[r2SCAN] IrAg2Sn8 (P-1, triclinic): unit cell volume (11 atoms) = 283.9 Å³